Formula	Space group	Functional	Result
BaCaZnS3	Cmcm	DFT (r2SCAN)	electron effective mass along the a axis 0.28 m₀; effective electron mass in the b direction 0.63 m₀; electron effective mass along the c axis 0.93 m₀
LiAg5F6	C2/m	DFT (r2SCAN)	me* (13° from a*) 0.45 m₀; effective electron mass in the b direction 0.48 m₀; effective mass mn* for electrons 13° away from the c axis 0.51 m₀
TlV3O6(SeO3)2	P63	r2SCAN+rVV10	electron mass m* in the basal (ab) plane 9.3 m₀; electron effective mass along the c axis 22 m₀
tetragonal KMgSb	#129	r2SCAN+rVV10	electron mass m* in the basal (ab) plane 0.23 m₀; electron effective mass along the c axis 1.5 m₀
monoclinic RbPaCl₅	#15	r2SCAN+rVV10	electron effective mass along the c axis 11 m₀
LiAsF6	R-3	DFT (r2SCAN)	electron mass m* in the basal (ab) plane 1.3 m₀; electron effective mass along the c axis 1.1 m₀
orthorhombic LiTlPtO₄	#74	DFT (r2SCAN)	effective electron mass in the b direction 0.56 m₀; electron effective mass along the c axis 0.64 m₀; electron effective mass along the a axis 0.69 m₀
monoclinic Sr₅Si₂N₆	#15	DFT (r2SCAN)	effective electron mass in the b direction 0.38 m₀; effective mass of electrons at an angle of 2° to [101̄] 0.49 m₀; effective mass of electrons at an angle of 18° to [101] 0.50 m₀
monoclinic K₃Y₂PuS₆	#12	r2SCAN+rVV10	effective electron mass in the b direction 6.1 m₀; me* at 12° from a 31 m₀
TiI2Cl	Amm2	r2SCAN+U+rVV10	electron effective mass along the a axis 3.2 m₀; effective electron mass in the b direction 24 m₀; electron effective mass along the c axis 36 m₀
monoclinic RbLa₂NbO₆	#12	DFT (r2SCAN)	effective electron mass in the b direction 1.4 m₀; me* (8° from a*) 4.5 m₀; effective mass mn* for electrons 8° away from the c axis 15 m₀
monoclinic NaSbH₂Cl₈	#12	r2SCAN+rVV10	effective electron mass in the b direction 2.2 m₀; electron effective mass along the c axis 4.3 m₀; effective electron mass along a* 8.4 m₀
C32H36N8O2Tl2	P-1	r2SCAN+rVV10	effective mass mn* for electrons 15° away from the c axis 6.3 m₀; me* (10° from a*) 8.3 m₀; me* at 7° from b 22 m₀
olivine-type LiLuSiO₄	-	DFT (r2SCAN)	electron effective mass along the a axis 0.51 m₀; effective electron mass in the b direction 0.52 m₀; electron effective mass along the c axis 0.55 m₀
rhombohedral Ra₂BiAt	#166	r2SCAN+rVV10	electron mass m* in the basal (ab) plane 0.14 m₀; electron effective mass along the c axis 0.20 m₀
KTl2VCl5	Immm	r2SCAN+U+rVV10	electron effective mass along the a axis 1.5 m₀; effective electron mass in the b direction 1.9 m₀; electron effective mass along the c axis 2.7 m₀
rhombohedral CsRb₂Al₃F₁₂	#166	DFT (r2SCAN)	electron mass m* in the basal (ab) plane 0.51 m₀; electron effective mass along the c axis 0.60 m₀
P2Se7	P-1	r2SCAN+rVV10	me* (10° from a*) 1.2 m₀; me* at 5° from b 2.4 m₀; electron effective mass along a direction 13° from the reciprocal axis c* 7.7 m₀
monoclinic Cs₃Ce₂AcTe₆	#12	r2SCAN+rVV10	electron effective mass along the a axis 22 m₀; effective electron mass in the b direction 22 m₀
trigonal Sr₃Cr₂MoO₉	#164	r2SCAN+U	electron mass m* in the basal (ab) plane 1.9 m₀; electron effective mass along the c axis 14 m₀
triclinic C₁₇H₁₁LaO₁₁	#2	r2SCAN+rVV10	effective mass of electrons at an angle of 14° to [111̄] 9.5 m₀; effective mass of electrons at an angle of 8° to [11̄1̄] 11 m₀; me* at 32° from a 35 m₀